tetragonal UNi2Si3 in I4/mmm was studied in r2SCAN meta-GGA, where its volume of the unit cell equals 361.9 Å³ and its number of atoms in the cell equals 24.
Within PET-OMAD-S (machine-learned potential), tetragonal Ta2NbC3 in I4/mmm is found to have a conventional cell volume (Z = 2) of 131.6 Å³.
Within DFT (PBEsol), hexagonal Zr4AsN2S in P-6m2 is found to have a cell volume V of 119.6 Å³ and a number of formula units Z of 1.
Within HSE06 hybrid DFT, Pt2In in P63/mmc is found to have a unit cell volume of 101.1 Å³ and a number of formula units Z of 2.
tetragonal CaNiO2 in P4/mmm was studied in DFT-LDA, where its volume of the unit cell equals 42.86 Å³ and its number of atoms in the cell equals 4.
Within DFT (PBEsol), NiAs-type platinum monobismuthide in P63/mmc is found to have a unit-cell volume (Z = 2) of 90.41 Å³.
rhombohedral Y2CO in R-3m was studied in BEEF-vdW, where its unit-cell volume (hexagonal axes) equals 186.0 Å³ and its number of atoms in the cell equals 12.
tetragonal YPdGa2Al4 in P4/mmm was studied in r2SCAN meta-GGA, where its cell volume V (Z = 1) equals 144.5 Å³ and its volume per atom equals 18.07 Å³.
TiAu2Al in P4/mmm was studied in SevenNet-l3i5 (machine-learned potential) (remark: doubtful: it relaxed to a cell whose proportions differ from the given one's by over 8%), where its conventional cell volume (Z = 1) equals 67.78 Å³ and its volume per atom equals 16.95 Å³.
tetragonal MgNi2Al in P4/mmm was studied in SCAN, where its conventional cell volume equals 50.02 Å³ and its number of formula units Z equals 1.
Within r2SCAN+rVV10, NiRhTe4 in C2/m is found to have a cell volume of 281.6 Å³ and a number of atoms in the cell of 12.
Within vdW-DF3-opt2, orthorhombic HfBi in Cmcm is found to have a cell volume of 584.6 Å³, a number of atoms in the cell of 24 and a volume per atom of 24.36 Å³.
Zn2SSe in P3m1 was studied in DFT (PBEsol), where its cell volume (12 atoms) equals 248.5 Å³.
Within optB88-vdW, cubic PbTiO3 in Pm-3m is found to have a unit-cell volume (Z = 1) of 62.90 Å³ and a volume per atom of 12.58 Å³.
Within MACE-MPA-0 (machine-learned potential), monoclinic ZnHfS2O in Cc is found to have a volume of the unit cell (Z = 4) of 351.5 Å³.
rhombohedral potassium tetraselenoantimonate in R3c was studied in r2SCAN meta-GGA, where its volume of the conventional unit cell (hexagonal axes, 48 atoms) equals 1570 Å³ and its volume per atom equals 32.70 Å³.